Calculated properties

NaDy(SO4)2·H2O [P3121] was studied in r2SCAN, where its EFG tensor eigenvalue V_zz for Na equals -1.04 ×10²¹ V/m², its asymmetry parameter of the electric field gradient at Na equals 0.72, its magnitude of e²qQ/h at the Na site equals 2.62 MHz, its highest Na NQR frequency equals 1.42 MHz, its EFG tensor eigenvalue V_zz for H equals 4.19 ×10²¹ V/m² and its asymmetry parameter of the electric field gradient at H equals 0.12.

Within r2SCAN, TaRh [P4/mmm] is found to have a DOS near E_F (about ±0.4 eV) of 0.745 states/eV per atom.

Within HSE06 with spin-orbit coupling, Te2O5 (tellurium pentoxide) [P21] is found to have a theoretical band gap of 3.16 eV.

Ta4Ir5Zn [P4/mmm] was studied in r2SCAN, where its unscreened free-electron (Drude) plasma energy equals 6.62 eV, its lowest of the three principal unscreened plasma energies equals 5.59 eV, its solar absorptance at zero transmittance equals 40 %, its visible light transmittance of a 10 nm film equals 20 %, its hyperbolic bandwidth equals 0.00 eV and its average interband ε₂ between 800 and 2500 nm equals 17.

Within r2SCAN with HSE06 band edges, fluorine on the oxygen site in Cu2ScInO4 [P-3m1] (Wyckoff position 2d (1/3, 2/3, 0.09), most favorable growth conditions for the defect) (remark: further charges may be stable) is found to have a formation energy ΔE_f with the Fermi level at the center of the bandgap of 1.37 eV.

Within r2SCAN, Sc4GeSe3 [Cmmm] is found to have an average volume of scandium atoms by Bader partitioning of 11.5 Å3, an average volume of germanium atoms by Bader partitioning of 30.2 Å3 and an average volume of selenium atoms by Bader partitioning of 29.6 Å3.

Cs2RbCrCl6 [Fm-3m] was studied in r2SCAN+U+rVV10, where its EFG tensor eigenvalue V_zz for Cs equals 0.00 ×10²¹ V/m², its EFG tensor eigenvalue V_zz for Rb equals 0.00 ×10²¹ V/m², its EFG tensor eigenvalue V_zz for Cr equals 0.00 ×10²¹ V/m², its EFG tensor eigenvalue V_zz for Cl equals 10.9 ×10²¹ V/m², its asymmetry parameter of the electric field gradient at Cl equals 0.00 and its magnitude of e²qQ/h at the Cl site equals 21.5 MHz.

Holes in ZnPt3O6 [Cmmm] was studied in HSE06+SOC, where its S at carrier concentration 1e+18 cm⁻³ and T = 600 K equals 711 μV K⁻¹, its S at carrier concentration 1e+19 cm⁻³ and T = 600 K equals 512 μV K⁻¹, its S at carrier concentration 1e+20 cm⁻³ and T = 600 K equals 312 μV K⁻¹ and its S at carrier concentration 1e+21 cm⁻³ and T = 600 K equals 99 μV K⁻¹.

amorphous aluminum zirconium lanthanum oxide (Al0.62Zr0.21La0.17O1.605) was studied in r2SCAN (remark: a learned potential made the glass), where its static dielectric constant equals 15.0.

Within r2SCAN, strontium on the potassium site (9-fold site) in Ruddlesden-Popper K3Ni2F7 (sublattice concentration 1/6) (remark: not the ground state) is found to have a total spin magnetic moment of the cell of 7 μ_B and a maximum local spin moment of 1.618 μ_B.

Ca2Cu7Zn3 [P2/m] was studied in r2SCAN, where its K_0 equals 93 GPa.

Within vdW-DF2, CsVCl3 (cesium trichlorovanadate(II)) [P63/mmc] (remark: doubtful: it includes the strain energy of another functional's geometry) is found to have an enthalpy of formation of -2.00 eV/atom.

SrLaPSe [R3m] was studied in PBEsol, where its lowest Γ-point phonon frequency excluding acoustic modes (imaginary reported as negative) equals 97.40 1/cm.

Within phonons alone in r2SCAN, at 300 K, Li3Cd2In3 [Immm] is found to have a r2SCAN electron mean free path at room temperature, including any spin-orbit correction of 11.2 nm and a phonon contribution to the electrical resistivity at room temperature at the r2SCAN level, with any spin-orbit coupling (SOC) correction included of 10.29 μΩ cm.

La3Cu2Sn7 [Cmmm] was studied in r2SCAN, where its ħω_p equals 3.65 eV, its root-mean-square Fermi velocity equals 5.60 ×10⁵ m/s, its ρ_0 × λ equals 23.1 ×10⁻¹⁶ Ω m², its lowest Drude plasma frequency equals 2.74 eV, its largest principal value of ω_p equals 4.11 eV and its figure of merit ρλ along the optimal transport axis equals 18.8 ×10⁻¹⁶ Ω m².

F-43m InAs(111)A on Fm-3m PbF2(111), fit 3 was studied in r2SCAN+rVV10 with HSE06 band edges, where its E_v(InAs) - E_v(PbF2) equals 3.62 eV and its E_c(InAs) - E_c(PbF2) equals -1.51 eV.

LuSc2Pd4Si4 [Immm] was studied in r2SCAN, where its enthalpy of formation equals -0.98 eV/atom.

Ba3GeS5 [I4/mcm] was studied in r2SCAN+rVV10 shifted to the HSE06 gap, where its theoretical E_onset − E_g equals 0.67 eV, its direct absorption edge (α = 10 μm⁻¹) equals 3.83 eV, its linear absorption coefficient (direct transitions, 589 nm) equals 0.00 per μm and its photovoltaic efficiency limit of a 0.5 μm film from direct optical transitions equals 2.0 %.

Within HSE06, BeMgSn2P4 [I-42m] (on the lattice of BeMgSn2As4) is found to have a theoretical band gap of 1.18 eV.

ScHf2Fe4Si4 [C2/m] was studied in r2SCAN, where its Sc 3d projected DOS at the Fermi level (states/eV per Sc atom) equals 0.32, its Hf 5d projected DOS at the Fermi level (states/eV per Hf atom) equals 0.21, its Fe 3d projected DOS at the Fermi level (states/eV per Fe atom) equals 0.29 and its Si 3p projected DOS at the Fermi level (states/eV per Si atom) equals 0.072.

Cd5Se4Te [I4/mmm] was studied in LDA, where its DOS near E_F (about ±0.2 eV) equals 0.329 states/eV per atom.

Within r2SCAN, HfCuGe2 [P4/nmm] is found to have an EFG tensor eigenvalue V_zz for Hf of -1.09 ×10²¹ V/m², an asymmetry parameter of the electric field gradient at Hf of 0.00, a magnitude of e²qQ/h at the Hf site of 88.6 MHz, a highest Hf NQR frequency of 19.0 MHz, an EFG tensor eigenvalue V_zz for Cu of 1.18 ×10²¹ V/m² and an asymmetry parameter of the electric field gradient at Cu of 0.00.

Within r2SCAN, HfTi4Ir [C2/m] is found to have an average Bader charge of Hf of 0.61 e, an average Bader charge of Ti of 0.60 e and an average Bader charge of Ir of -3.00 e.

Within r2SCAN, NaAuF4 (sodium tetrafluoroaurate(III)) [I4/mcm] is found to have an enthalpy of formation of -1.91 eV/atom.

SrCo4In2Ge4 [I-42m] was studied in r2SCAN, where its K_0 equals 120 GPa.

Within HSE06+SOC, holes in CsSn2Br5 [I4/mcm] is found to have a S at carrier concentration 1e+18 cm⁻³ and T = 900 K of 786 μV K⁻¹, a S at carrier concentration 1e+19 cm⁻³ and T = 900 K of 588 μV K⁻¹, a S at carrier concentration 1e+20 cm⁻³ and T = 900 K of 389 μV K⁻¹ and a S at carrier concentration 1e+21 cm⁻³ and T = 900 K of 187 μV K⁻¹.

Co2MnO6 [P-1] was studied in r2SCAN+U+rVV10, where its hole effective mass along a direction 5° from [011] equals 1.5 m_e, its hole effective mass along a direction 11° from [1−11] equals 2.1 m_e and its valence-band hole effective mass at an angle of 28° to the reciprocal axis a* equals 3.3 m_e.

Ba3Te2S [Immm] was studied in r2SCAN+rVV10 (remark: without LO-TO splitting), where its ω_max(Γ) equals 172 1/cm.

Hf4Ta4MnFe7 [P-43m] was studied in PBEsol, where its net spin moment equals 0.17 Bohr magnetons per atom.

Within r2SCAN+D3(BJ)-ATM, KVCl6 [F-43m] is found to have an enthalpy of formation of -1.50 eV/atom.

Within r2SCAN, SrRu2Al9 [P6/mmm] is found to have an EFG tensor eigenvalue V_zz for Sr of -1.92 ×10²¹ V/m², an asymmetry parameter of the electric field gradient at Sr of 0.00, a magnitude of e²qQ/h at the Sr site of 14.2 MHz, a highest Sr NQR frequency of 2.36 MHz, an EFG tensor eigenvalue V_zz for Ru of 4.29 ×10²¹ V/m² and an asymmetry parameter of the electric field gradient at Ru of 0.00.

Within r2SCAN, MnFe6Co [R-3m] is found to have a Mn 3d orbital occupancy per atom of 5.8, a manganese 3d band centre (filled states only, Fermi level at zero) of -2.14 eV, a Fe 3d orbital occupancy per atom of 6.7, an iron 3d band centre (filled states only, Fermi level at zero) of -2.47 eV, a Co 3d orbital occupancy per atom of 7.8 and a cobalt 3d band centre (filled states only, Fermi level at zero) of -2.55 eV.